DFT results

1. CaNaCs2Cl5 (Cmc2_1, #36): r²SCAN+rVV10 shifted to the HSE06 gap RI at 589 nm (along a) 1.65, real part of the refractive index for E ∥ b at 589 nm 1.65, refractive index n in the crystallographic c direction at λ = 589 nm 1.63
2. LiMnCrF6 (P-31c): r²SCAN+U shifted to the HSE06 gap ordinary index no at 589 nm (E ⊥ c) 1.54, refractive index n in the crystallographic c direction at λ = 589 nm 1.50
3. C14H18N3OP (Cmc2_1, #36): r²SCAN+rVV10 shifted to the HSE06 gap RI at 589 nm (along a) 1.94, real part of the refractive index for E ∥ b at 589 nm 1.77, refractive index n in the crystallographic c direction at λ = 589 nm 1.68
4. Bi2LaLi3S6 (C2/m, #12): r²SCAN shifted to the HSE06 gap refractive index n for 589 nm light polarised normal to (001) 2.92, RI at 589 nm (along a) 3.05, real part of the refractive index for E ∥ b at 589 nm 3.09
5. UAuTlSe3 (Cmcm, #63): r²SCAN+rVV10 shifted to the HSE06 gap RI at 589 nm (along a) 3.41, real part of the refractive index for E ∥ b at 589 nm 3.12, refractive index n in the crystallographic c direction at λ = 589 nm 3.64
6. TlCsTeF6 (P3, #143): r²SCAN shifted to the HSE06 gap ordinary index no at 589 nm (E ⊥ c) 1.75, refractive index n in the crystallographic c direction at λ = 589 nm 1.68
7. PbO (I4/m, #87): r²SCAN+rVV10 shifted to the HSE06 gap ordinary index no at 589 nm (E ⊥ c) 2.56, refractive index n in the crystallographic c direction at λ = 589 nm 2.49; vs experiment: PbO (litharge, P4/nmm): refractive index = 2.67 (at 670.8 nm, in the basal plane); PbO (tetragonal (litharge)): refractive index = 2.535 (single crystal, at 670.8 nm, along c, 298 K)
8. V2UAg2Se6 (C2/m, #12): r²SCAN shifted to the HSE06 gap refractive index at 589 nm in a direction 11° from the a axis 2.92, real part of the refractive index for E ∥ b at 589 nm 2.89, refractive index at 589 nm at 19° to the c axis 3.08
9. C11H9NO4 (P-1, #2): r²SCAN+rVV10 shifted to the HSE06 gap refractive index at 589 nm at 48° to the c axis 1.58, real part of the refractive index for E ∥ b at 589 nm 2.03, refractive index at 589 nm in a direction 36° from the a axis 2.08
10. Fe5V4Ge (P4/mmm, #123): r2SCAN (remark: doubtful: two programs disagree under PBEsol) refractive index n (λ = 589 nm) 3.429, absorption index k at 589 nm 2.861, refractive index n (λ = 193 nm) 1.254, absorption index k at 193 nm 2.213
11. BiSr2Br (R-3m, #166): r²SCAN shifted to the HSE06 gap with spin–orbit coupling ordinary index no at 589 nm (E ⊥ c) 2.56, refractive index n in the crystallographic c direction at λ = 589 nm 3.03
12. Sm4Na5Si4O16F (I-4, #82): r²SCAN shifted to the HSE06 gap ordinary index no at 589 nm (E ⊥ c) 1.73, refractive index n in the crystallographic c direction at λ = 589 nm 1.72
13. MoNpCdO6 (P4_2nm, #102): r²SCAN shifted to the HSE06 gap ordinary index no at 589 nm (E ⊥ c) 3.15, refractive index n in the crystallographic c direction at λ = 589 nm 3.09
14. Ti2O(PO4)2 (C2/m): r²SCAN shifted to the HSE06 gap refractive index at 589 nm at 52° to the c axis 1.99, refractive index at 589 nm in a direction 10° from the a axis 2.03, real part of the refractive index for E ∥ b at 589 nm 2.06
15. KAuS (Cmcm): r²SCAN+rVV10 shifted to the HSE06 gap RI at 589 nm (along a) 2.06, real part of the refractive index for E ∥ b at 589 nm 2.37, refractive index n in the crystallographic c direction at λ = 589 nm 2.53
16. AlNi4Li5O10 (P1, #1): r²SCAN+U shifted to the HSE06 gap RI at 589 nm (vibration direction 34° from b) 2.26, refractive index at 589 nm in a direction 25° from the a axis 2.54, refractive index at 589 nm at 29° to the c axis 2.75